Computed values

triclinic ReCaBa2O6 (111) surface [P-1], terminated by half a layer of Ca, with Ba beneath by DFT (r2SCAN) => average surface stress (fxx + fyy)/2 (positive in tension) 0.7 N/m
monoclinic CuBSe2 (110) surface [C2/m], terminated by half a layer of Cu, with B beneath by DFT (r2SCAN) => average surface stress (fxx + fyy)/2 (positive in tension) 0.5 N/m
orthorhombic ZnCa (110) surface [Cmcm], Ca-terminated, with Zn beneath by DFT (r2SCAN) => average surface stress (fxx + fyy)/2 (positive in tension) 0.6 N/m
orthorhombic IrCrSc2O8 (001) surface [Cmmm], terminated by half a layer of CrO2, with ScO2 beneath by DFT (r2SCAN) => average surface stress (fxx + fyy)/2 (positive in tension) -0.4 N/m
orthorhombic EuLiSb (101) surface [Pnma], Li-terminated, with Sb beneath by r²SCAN+rVV10 => average surface stress (fxx + fyy)/2 (positive in tension) 0.3 N/m
SrBiO2Br [Cmcm], (010) surface, ending in Br over Sr by DFT (r2SCAN) => average surface stress (fxx + fyy)/2 (positive in tension) -0.2 N/m
tetragonal ordered NbGe0.5Si0.5Sb (001) surface [P-4m2], Sb-terminated, with Nb beneath by DFT (r2SCAN) => average surface stress (fxx + fyy)/2 (positive in tension) 2.3 N/m
rhombohedral NbZr3C4 (01-18) surface [R-3m], NbZr3C4-terminated, with NbZr3C4 beneath by DFT (r2SCAN) => average surface stress (fxx + fyy)/2 (positive in tension) 2.8 N/m
NaLa2IrO6 [P21/c], (010) surface, ending in O over O and La by DFT (r2SCAN) => average surface stress (fxx + fyy)/2 (positive in tension) -0.1 N/m
triclinic NaEu(C2O4)(SO3)·3H2O (001) surface [P-1], C-terminated, with OH beneath by r²SCAN+rVV10 => average surface stress (fxx + fyy)/2 (positive in tension) -0.4 N/m
tetragonal titanium diantimonide (110) surface [I4/mcm], terminated by half a layer of Sb, with Sb beneath by DFT (r2SCAN) => average surface stress (fxx + fyy)/2 (positive in tension) 2.0 N/m
cubic Ru2FeTa (111) surface [Fm-3m], terminated by half a layer of Fe, with Ru beneath by DFT (r2SCAN) => average surface stress (fxx + fyy)/2 (positive in tension) 1.9 N/m
U2Co2Al [P4/mbm], (110) surface, ending in half a plane of U2Co2 over Co by DFT (r2SCAN) => average surface stress (fxx + fyy)/2 (positive in tension) 1.3 N/m
tetragonal dimolybdenum nitride (101) surface [I41/amd], MoN-terminated, with Mo beneath by DFT (r2SCAN) => average surface stress (fxx + fyy)/2 (positive in tension) 5.2 N/m
tetragonal ZnLa2BaO5 (112) surface [I4/mcm], terminated by half a layer of Zn2O2, with O beneath by DFT (r2SCAN) => average surface stress (fxx + fyy)/2 (positive in tension) 0.7 N/m
rhombohedral Sn3Sr (0001) surface [R-3m], Sr-terminated, with 3 Sn beneath by DFT (r2SCAN) => average surface stress (fxx + fyy)/2 (positive in tension) 0.5 N/m
BaDy2NiO5 [Immm], (011) surface, ending in half a plane of Ba over O by r²SCAN+U => average surface stress (fxx + fyy)/2 (positive in tension) 1.6 N/m
monoclinic Cr3In2O8 (110) surface [C2/m], O-terminated, with O and In beneath by DFT (r2SCAN) => average surface stress (fxx + fyy)/2 (positive in tension) 1.4 N/m
monoclinic Mg2SrBa8 (51-1) surface [C2/m], Ba-terminated, with Ba2Mg beneath by DFT (r2SCAN) => average surface stress (fxx + fyy)/2 (positive in tension) 0.1 N/m
C40 tantalum digermanide (10-10) surface, terminated by half a layer of Ta, with 2 Ge beneath by DFT (r2SCAN) => average surface stress (fxx + fyy)/2 (positive in tension) 1.2 N/m
monoclinic Ga2Ca6O (001) surface [P21/c], terminated by half a layer of O, with 2 Ca beneath by DFT (r2SCAN) => average surface stress (fxx + fyy)/2 (positive in tension) -0.3 N/m
AuSbTe [C2/c], (110) surface, ending in AuTe over Sb by r²SCAN+rVV10 => average surface stress (fxx + fyy)/2 (positive in tension) 0.2 N/m
tetragonal Ta2La3N6 (101) surface [I4/mmm], TaN-terminated, with N beneath by DFT (r2SCAN) => average surface stress (fxx + fyy)/2 (positive in tension) 2.5 N/m
Mg2Rh [I4/mmm], (001) surface, ending in Mg over Rh by DFT (r2SCAN) => average surface stress (fxx + fyy)/2 (positive in tension) 1.3 N/m
Ca2Pd2Sb [C2/c], (101) surface, ending in Pd over Ca by DFT (r2SCAN) => average surface stress (fxx + fyy)/2 (positive in tension) 0.8 N/m
B19 PdTi (001) surface, Ti-terminated, with Pd beneath by DFT (r2SCAN) => average surface stress (fxx + fyy)/2 (positive in tension) 0.8 N/m
tetragonal TaHfC2 (100) surface [P4/mmm], terminated by half a layer of TaC, with HfC beneath by DFT (r2SCAN) => average surface stress (fxx + fyy)/2 (positive in tension) 0.6 N/m
hexagonal Al3Ba10Ge7 (10-11) surface [P63/mcm], Ba-terminated, with AlGe and Ba beneath by DFT (r2SCAN) => average surface stress (fxx + fyy)/2 (positive in tension) 0.2 N/m
monoclinic Ta5S8 (711) surface [C2/m], terminated by 4 S, with 5 Ta beneath by r²SCAN+rVV10 => average surface stress (fxx + fyy)/2 (positive in tension) 0.5 N/m
monoclinic VTi2C2 (010) surface [C2/m], VTi2C2-terminated, with VTi2C2 beneath by DFT (r2SCAN) => average surface stress (fxx + fyy)/2 (positive in tension) 2.1 N/m
orthorhombic Ga2Co3Ge (130) surface [Cmmm], terminated by half a layer of Ga2Ge, with 3 Co beneath by DFT (r2SCAN) => average surface stress (fxx + fyy)/2 (positive in tension) 1.7 N/m
SrZn2Sn2 [P21/m], (100) surface, ending in Zn over SrZnSn by DFT (r2SCAN) => average surface stress (fxx + fyy)/2 (positive in tension) 1.0 N/m